{"compound": "NbFeTe4", "space_group": "#31", "method": "r2SCAN+rVV10", "magnetisation [T]": 0.082, "spin polarisation at Fermi level [%]": 29}
{"compound": "InSr3O", "space_group": "#12", "method": "r2SCAN+rVV10", "volume [Å³ per atom]": 33.9}
{"compound": "NaGdPo2", "space_group": "R-3m", "method": "r2SCAN+rVV10", "field gradient Vzz (Na) [×10²¹ V/m²]": -0.044, "field gradient's asymmetry (Na)": 0.02, "quadrupole coupling size (Na) [MHz]": 0.111, "highest NQR line (Na) [MHz]": 0.055, "field gradient Vzz (Gd) [×10²¹ V/m²]": -0.38, "field gradient's asymmetry (Gd)": 0.17}
{"compound": "Bi6MnMg10Te2", "space_group": "#156", "method": "DFT-HSE06", "computed band gap [eV]": 0.00}
{"compound": "Ca4SbNTe", "space_group": "#63", "method": "r2SCAN+rVV10", "rms displacement at 298 K (N, a) [Å]": 0.078, "rms displacement at 298 K (N, b) [Å]": 0.100, "rms displacement at 298 K (N, c) [Å]": 0.078, "rms displacement at 298 K (Te, a) [Å]": 0.097, "rms displacement at 298 K (Te, b) [Å]": 0.088, "rms displacement at 298 K (Te, c) [Å]": 0.098}
{"compound": "Cs2LiAsO4", "space_group": "Cmc21", "method": "DFT-r2SCAN", "remark": "signs depend on the cell's orientation", "second-harmonic coefficient (d33) [pm/V]": -1.56, "second-harmonic coefficient (d31) [pm/V]": 1.50, "second-harmonic coefficient (d32) [pm/V]": -0.49}
{"compound": "RhCr2B2", "space_group": "#71", "method": "DFT-r2SCAN", "colour CIELAB (L*)": 81, "colour CIELAB (a*)": -5, "colour CIELAB (b*)": 4, "colour CIELAB (C*)": 7}
{"compound": "Ca5SrO6", "space_group": "#12", "system": "biaxial ε∥ = -0.5%, (001) plane", "method": "SevenNet-0 (machine-learned potential)", "volume [Å³ per atom]": 14.6}
{"compound": "Sn5TeSe4", "space_group": "#12", "method": "HSE06+SOC", "undoped Seebeck coefficient (third, 300 K) [μV/K]": -32, "undoped Seebeck coefficient (third, 600 K) [μV/K]": -3, "undoped Seebeck coefficient (third, 900 K) [μV/K]": -7}
{"compound": "SnGa5Ba5", "space_group": "#187", "method": "DFT-r2SCAN", "interband ε2 (3 eV)": 17, "interband ε2 (5 eV)": 3.8}
{"compound": "BaMnTe2", "space_group": "Pnma", "method": "DFT (LDA)", "reflectance at 58.4 nm by TDDFT [%]": 4.7, "reflectance at 30.4 nm by TDDFT [%]": 0.12, "depth of absorption at 58.4 nm by TDDFT [nm]": 16.2, "depth of absorption at 30.4 nm by TDDFT [nm]": 69.3}
{"compound": "GaS", "space_group": "#187", "system": "O_S, 2i, frac. coords. 2/3 1/3 0.15, growth conditions minimizing the defect's E_form", "method": "r2SCAN+rVV10 with HSE06 band edges", "formation energy with Fermi level in mid gap [eV]": 0.70}
{"compound": "C11H12ClNO4", "space_group": "P-1", "method": "r2SCAN+rVV10", "bulk modulus [GPa]": 18}
{"compound": "Ni2ZnB", "space_group": "C2/m", "method": "DFT-r2SCAN", "interband ε2 (3 eV)": 11, "interband ε2 (5 eV)": 8.8}
{"compound": "Ti2Mg2BaO7", "space_group": "#44", "method": "DFT-r2SCAN", "field gradient Vzz (Ba) [×10²¹ V/m²]": -4.57, "field gradient's asymmetry (Ba)": 0.33, "quadrupole coupling size (Ba) [MHz]": 26.1, "highest NQR line (Ba) [MHz]": 13.3, "field gradient Vzz (Mg) [×10²¹ V/m²]": -1.23, "field gradient's asymmetry (Mg)": 0.55}
{"compound": "Mg5BaSb4", "space_group": "#164", "system": "free holes", "method": "r2SCAN+SOC", "remark": "The undoped crystal's own electrons and holes change the coefficient by 10 μV/K or more up to 10¹⁸ per cm³ at 600 K and up to 10¹⁹ at 900 K, and the second set's often at heavier doping and lower temperature too. Those values, of which some even have their sign reversed, hang on the gap, and on giving electrons and holes the same relaxation time. r2SCAN usually makes a gap too narrow. HSE06 gives these bands a gap of 0.65 eV", "highest power factor over relaxation time (with a coefficient of at least 100 microvolt per K, 300 K) [×10¹⁰ W/(m K² s)]": 2.7}
{"compound": "RbK2H2F", "space_group": "I4/mmm", "system": "(110) surface, 11.2 Å film", "method": "DFT-PBEsol", "surface energy [J/m²]": 0.15}
{"compound": "AlIrRuZr", "space_group": "#216", "method": "DFT-HSE06", "lowest optical phonon at the zone centre (negative if imaginary) [cm⁻¹]": 197.9}
{"compound": "LuPr15I16O80", "space_group": "#5", "method": "DFT-r2SCAN", "remark": "4f moments left out", "net moment [μB per atom]": 0.00}
{"compound": "Na (110)–BaF2 (111) interface", "method": "r2SCAN+rVV10", "spacing [Å]": 2.47}
{"compound": "Pt2Cu3", "space_group": "R-3m", "method": "r2SCAN, from the optical spectrum", "plasma energy of the free electrons [eV]": 7.02}
{"compound": "cubic pyrochlore Re2Cd2O7", "method": "r2SCAN+rVV10, corrected for spin-orbit coupling", "energy of formation [eV per atom]": -1.58}
{"compound": "ScMnBa2O6", "space_group": "#225", "method": "DFT-HSE06", "computed gap of one spin [eV]": 4.00}
{"compound": "SnZnLa2", "space_group": "#225", "method": "DFT-r2SCAN", "mean Bader basin volume (La) [Å³]": 25.6, "mean Bader basin volume (Zn) [Å³]": 26.9, "mean Bader basin volume (Sn) [Å³]": 37.5}